| Crystal | Space group | Theory | Remark | Result |
|---|---|---|---|---|
| rutile SnO2 | - | PBEsol | - | conventional cell volume 73.06 Å³; number of atoms in the cell 6 |
| In3AuSn | Cm, monoclinic | PET-OMat-S (machine-learned potential) | doubtful | unit cell volume 263.8 Å³; number of atoms in the cell 10; volume per atom 26.38 Å³ |